Simulation summary

[r²SCAN, at 300 K with vibrations] α-titanium aluminum carbide 312: cell volume V (Z = 2) = 153.5 Å³, volume per atom = 12.79 Å³
[r²SCAN+rVV10] monoclinic titanium tritelluride (space group P2₁/m): conventional cell volume = 218.9 Å³, number of formula units Z = 2, volume per atom = 27.36 Å³